First-principles data

r2SCAN run on AuInGa4 (C2/m) finished: Au 5d PDOS per atom integrated over occupied states = 9.5, EF-referenced center of mass of the occupied Au 5d partial DOS = -5.45 eV, In 5s PDOS per atom integrated over occupied states = 1.3, EF-referenced center of mass of the occupied In 5s partial DOS = -4.62 eV, In 5p PDOS per atom integrated over occupied states = 1.6, EF-referenced center of mass of the occupied In 5p partial DOS = -4.25 eV
r2SCAN+U run on SrV(BO3)2 (P-1) finished: V 3d PDOS per atom integrated over occupied states = 2.9, barycentre of the filled part of the V 3d band referenced to the valence band edge Ev = -3.50 eV, B 2p PDOS per atom integrated over occupied states = 1.0, barycentre of the filled part of the B 2p band referenced to the valence band edge Ev = -5.44 eV, O 2p PDOS per atom integrated over occupied states = 5.0, barycentre of the filled part of the O 2p band referenced to the valence band edge Ev = -3.75 eV
r2SCAN run on La2Ni5Si4 (Fmmm) finished: Si 3p PDOS per atom integrated over occupied states = 3.0, EF-referenced center of mass of the occupied Si 3p partial DOS = -3.64 eV
r2SCAN+U run on KPaVO4 (Imma) finished: V 3d PDOS per atom integrated over occupied states = 3.4, barycentre of the filled part of the V 3d band referenced to the valence band edge Ev = -0.89 eV, O 2p PDOS per atom integrated over occupied states = 4.8, barycentre of the filled part of the O 2p band referenced to the valence band edge Ev = -4.14 eV
r2SCAN run on RhMnCrGe (F-43m, #216) finished: Ge 4s PDOS per atom integrated over occupied states = 1.4, EF-referenced center of mass of the occupied Ge 4s partial DOS = -10.23 eV, Ge 4p PDOS per atom integrated over occupied states = 3.1, EF-referenced center of mass of the occupied Ge 4p partial DOS = -4.73 eV
r2SCAN+rVV10 run on Sn3AsSe6 (P21/m, #11) finished: Sn 5s PDOS per atom integrated over occupied states = 1.6, EF-referenced center of mass of the occupied Sn 5s partial DOS = -6.94 eV, Sn 5p PDOS per atom integrated over occupied states = 1.9, As 4s PDOS per atom integrated over occupied states = 1.9, EF-referenced center of mass of the occupied As 4s partial DOS = -10.70 eV, As 4p PDOS per atom integrated over occupied states = 2.7
r2SCAN run on SnAg3Ba4 (Pmm2, #25) finished: Sn 5p PDOS per atom integrated over occupied states = 4.0, EF-referenced center of mass of the occupied Sn 5p partial DOS = -1.25 eV
r2SCAN+rVV10 run on PtNbTe5 (Cmcm, #63) finished: Te 5p PDOS per atom integrated over occupied states = 4.1, EF-referenced center of mass of the occupied Te 5p partial DOS = -3.14 eV
r2SCAN+U run on Cu4KF8 (C2/m, #12) finished: K 3p PDOS per atom integrated over occupied states = 6.0, EF-referenced center of mass of the occupied K 3p partial DOS = -13.60 eV, Cu 3d PDOS per atom integrated over occupied states = 9.3, EF-referenced center of mass of the occupied Cu 3d partial DOS = -4.33 eV, F 2p PDOS per atom integrated over occupied states = 5.7, EF-referenced center of mass of the occupied F 2p partial DOS = -5.88 eV
r2SCAN run on InGaS3 (P61) finished: In 5s PDOS per atom integrated over occupied states = 0.9, barycentre of the filled part of the In 5s band referenced to the valence band edge Ev = -5.48 eV, In 5p PDOS per atom integrated over occupied states = 1.5, Ga 4s PDOS per atom integrated over occupied states = 0.9, barycentre of the filled part of the Ga 4s band referenced to the valence band edge Ev = -7.13 eV, Ga 4p PDOS per atom integrated over occupied states = 1.7
r2SCAN run on Al4YLa (F-43m, #216) finished: La 5d PDOS per atom integrated over occupied states = 2.5, EF-referenced center of mass of the occupied La 5d partial DOS = -2.06 eV, La 4f PDOS per atom integrated over occupied states = 0.1, EF-referenced center of mass of the occupied La 4f partial DOS = -1.42 eV, Y 4d PDOS per atom integrated over occupied states = 2.1, EF-referenced center of mass of the occupied Y 4d partial DOS = -1.85 eV
r2SCAN run on Mn3Sc2Si5 (Ibam, #72) finished: Sc 3d PDOS per atom integrated over occupied states = 2.0, EF-referenced center of mass of the occupied Sc 3d partial DOS = -2.47 eV, Mn 3d PDOS per atom integrated over occupied states = 6.1, EF-referenced center of mass of the occupied Mn 3d partial DOS = -2.13 eV, Si 3p PDOS per atom integrated over occupied states = 2.9, EF-referenced center of mass of the occupied Si 3p partial DOS = -4.08 eV
r2SCAN+U run on Ti8MgO16 (P1, #1) finished: Ti 3d PDOS per atom integrated over occupied states = 1.9, barycentre of the filled part of the Ti 3d band referenced to the valence band edge Ev = -5.56 eV, O 2p PDOS per atom integrated over occupied states = 5.0, barycentre of the filled part of the O 2p band referenced to the valence band edge Ev = -5.20 eV
r2SCAN run on Ni9Sc5Si7 (P-6, #174) finished: Sc 3d PDOS per atom integrated over occupied states = 2.0, EF-referenced center of mass of the occupied Sc 3d partial DOS = -2.38 eV, Ni 3d PDOS per atom integrated over occupied states = 8.9, EF-referenced center of mass of the occupied Ni 3d partial DOS = -2.39 eV, Si 3p PDOS per atom integrated over occupied states = 3.2, EF-referenced center of mass of the occupied Si 3p partial DOS = -3.56 eV
r2SCAN+U run on RuNiBa2O6 (Fm-3m, #225) finished: O 2p PDOS per atom integrated over occupied states = 5.1, EF-referenced center of mass of the occupied O 2p partial DOS = -2.74 eV
r2SCAN run on Ga5Ir6Co (Immm, #71) finished: Co 3d PDOS per atom integrated over occupied states = 7.6, EF-referenced center of mass of the occupied Co 3d partial DOS = -2.38 eV, Ir 5d PDOS per atom integrated over occupied states = 8.1, EF-referenced center of mass of the occupied Ir 5d partial DOS = -3.50 eV, Ga 4s PDOS per atom integrated over occupied states = 1.0, EF-referenced center of mass of the occupied Ga 4s partial DOS = -8.64 eV
r2SCAN run on AuMoZrHf (P4mm, #99) finished: Au 5d PDOS per atom integrated over occupied states = 9.5, EF-referenced center of mass of the occupied Au 5d partial DOS = -5.43 eV
r2SCAN run on ordered Hf0.75Ti0.25C (Pm-3m, #221) finished: Hf 5d PDOS per atom integrated over occupied states = 2.8, Ti 3d PDOS per atom integrated over occupied states = 2.6, EF-referenced center of mass of the occupied Ti 3d partial DOS = -2.67 eV, C 2p PDOS per atom integrated over occupied states = 3.3, EF-referenced center of mass of the occupied C 2p partial DOS = -2.86 eV
r2SCAN run on Ni2MnSe4 (C2/m) finished: Ni 3d PDOS per atom integrated over occupied states = 8.6, EF-referenced center of mass of the occupied Ni 3d partial DOS = -2.50 eV, Mn 3d PDOS per atom integrated over occupied states = 5.4, EF-referenced center of mass of the occupied Mn 3d partial DOS = -3.22 eV, Se 4p PDOS per atom integrated over occupied states = 4.6, EF-referenced center of mass of the occupied Se 4p partial DOS = -3.64 eV
r2SCAN run on Ni2EuP2 (I4/mmm, #139) finished: Eu 5d PDOS per atom integrated over occupied states = 2.2, Eu 4f PDOS per atom integrated over occupied states = 6.7, EF-referenced center of mass of the occupied Eu 4f partial DOS = -0.44 eV, Ni 3d PDOS per atom integrated over occupied states = 8.9, EF-referenced center of mass of the occupied Ni 3d partial DOS = -2.26 eV, P 3p PDOS per atom integrated over occupied states = 3.6
r2SCAN run on Cs2Mo2O5(HAsO4)2·H2O (P-1) finished: Cs 5p PDOS per atom integrated over occupied states = 6.0, barycentre of the filled part of the Cs 5p band referenced to the valence band edge Ev = -5.17 eV, Mo 4d PDOS per atom integrated over occupied states = 3.4, barycentre of the filled part of the Mo 4d band referenced to the valence band edge Ev = -3.40 eV, H 1s PDOS per atom integrated over occupied states = 0.3, barycentre of the filled part of the H 1s band referenced to the valence band edge Ev = -5.86 eV
r2SCAN+rVV10 run on BaCaLa2Se4 (P2/m) finished: Ba 5p PDOS per atom integrated over occupied states = 6.0, EF-referenced center of mass of the occupied Ba 5p partial DOS = -14.05 eV, La 5d PDOS per atom integrated over occupied states = 2.1, La 4f PDOS per atom integrated over occupied states = 0.2, EF-referenced center of mass of the occupied La 4f partial DOS = -2.78 eV, Se 4p PDOS per atom integrated over occupied states = 4.9
r2SCAN+rVV10 run on Ca2BaAs2 (P-3m1, #164) finished: Ba 5p PDOS per atom integrated over occupied states = 6.0, barycentre of the filled part of the Ba 5p band referenced to the valence band edge Ev = -12.59 eV, As 4s PDOS per atom integrated over occupied states = 1.8, barycentre of the filled part of the As 4s band referenced to the valence band edge Ev = -8.72 eV, As 4p PDOS per atom integrated over occupied states = 5.0, barycentre of the filled part of the As 4p band referenced to the valence band edge Ev = -0.64 eV
r2SCAN run on CuNi3Mn (C2, #5) finished: Mn 3d PDOS per atom integrated over occupied states = 5.7, EF-referenced center of mass of the occupied Mn 3d partial DOS = -2.77 eV, Ni 3d PDOS per atom integrated over occupied states = 8.9, EF-referenced center of mass of the occupied Ni 3d partial DOS = -2.06 eV, Cu 3d PDOS per atom integrated over occupied states = 9.7, EF-referenced center of mass of the occupied Cu 3d partial DOS = -3.19 eV
r2SCAN run on La8PdIn2 (Immm) finished: La 5d PDOS per atom integrated over occupied states = 2.3, EF-referenced center of mass of the occupied La 5d partial DOS = -1.20 eV, La 4f PDOS per atom integrated over occupied states = 0.1, EF-referenced center of mass of the occupied La 4f partial DOS = -0.92 eV, Pd 4d PDOS per atom integrated over occupied states = 9.1, EF-referenced center of mass of the occupied Pd 4d partial DOS = -3.58 eV
r2SCAN run on Ca6AsN2Br3 (C2/m, #12) finished: As 4s PDOS per atom integrated over occupied states = 1.7, barycentre of the filled part of the As 4s band referenced to the valence band edge Ev = -8.83 eV, As 4p PDOS per atom integrated over occupied states = 5.0, barycentre of the filled part of the As 4p band referenced to the valence band edge Ev = -0.56 eV, N 2p PDOS per atom integrated over occupied states = 4.9, barycentre of the filled part of the N 2p band referenced to the valence band edge Ev = -0.80 eV
r2SCAN+U+rVV10 run on KCuCrCl6 (C2) finished: Cl 3p PDOS per atom integrated over occupied states = 5.5, barycentre of the filled part of the Cl 3p band referenced to the valence band edge Ev = -1.98 eV
r2SCAN run on Th3LaN4 (Cmmm, #65) finished: La 5d PDOS per atom integrated over occupied states = 1.7, EF-referenced center of mass of the occupied La 5d partial DOS = -2.43 eV, La 4f PDOS per atom integrated over occupied states = 0.2, EF-referenced center of mass of the occupied La 4f partial DOS = -2.42 eV, Th 6d PDOS per atom integrated over occupied states = 1.9, EF-referenced center of mass of the occupied Th 6d partial DOS = -3.03 eV
r2SCAN run on Al4Ti8CN3 (P-3m1, #164) finished: N 2p PDOS per atom integrated over occupied states = 4.1, EF-referenced center of mass of the occupied N 2p partial DOS = -5.50 eV
r2SCAN run on CuPt-ordered Ga0.5Al0.5As finished: As 4p PDOS per atom integrated over occupied states = 3.8, barycentre of the filled part of the As 4p band referenced to the valence band edge Ev = -2.77 eV
r2SCAN run on SmMn6Sn6 (P6/mmm) finished: Sn 5p PDOS per atom integrated over occupied states = 3.0, EF-referenced center of mass of the occupied Sn 5p partial DOS = -3.19 eV
r2SCAN run on SnAu3Sr4 (Pmm2, #25) finished: Au 5d PDOS per atom integrated over occupied states = 9.8, EF-referenced center of mass of the occupied Au 5d partial DOS = -4.61 eV, Sn 5s PDOS per atom integrated over occupied states = 1.7, EF-referenced center of mass of the occupied Sn 5s partial DOS = -6.99 eV, Sn 5p PDOS per atom integrated over occupied states = 3.9, EF-referenced center of mass of the occupied Sn 5p partial DOS = -1.49 eV